## AgCl3Cs4 (Pm-3m, No. 221)
DFT (r2SCAN) results
magnetic moment per formula unit: 0.00 μB

## Ba2O6WZn (P-3m1, No. 164)
r2SCAN+rVV10 results
magnetic moment per formula unit: 0.00 μB

## Fe2Li2NpO6 (C2/m, No. 12)
r2SCAN+U results
magnetic moment per formula unit: 0.00 μB

## As2Ge2Se5 (P-3m1, No. 164)
rev-vdW-DF2 results
magnetic moment per formula unit: 0.00 μB

## CaCu2In (Fm-3m, No. 225)
DFT (r2SCAN) results
magnetic moment per formula unit: 0.00 μB

## CdN4Ti6 (Cmcm, No. 63)
DFT (PBEsol) results
magnetic moment per formula unit: 0.00 μB

## Al7Co2Fe2 (C2/m, No. 12)
LDA+SOC results
magnetic moment per formula unit: 1.70 μB

## AlBiCl4Se (I-4, No. 82)
r2SCAN+rVV10 results
magnetic moment per formula unit: 0.00 μB

## MnFe6Si (Cmmm)
DFT (r2SCAN) results
magnetic moment per formula unit: 9.90 μB

## L12 FeNi3
DFT (PBE) results
magnetic moment per formula unit: 4.73 μB

## C14H10Br4FeS9 (P-1, No. 2)
r2SCAN0 results
remark: another spin order may be lower
magnetic moment per formula unit: 5.00 μB

## Ni5O8 (F-43m, No. 216)
DFT (r2SCAN) results
remark: doubtful
magnetic moment per formula unit: 0.00 μB